Calculated properties

Within r²SCAN, Pd₈PbH₄ in I4/mmm, #139 is found to have a magnetic moment of 0.00 μB per formula unit.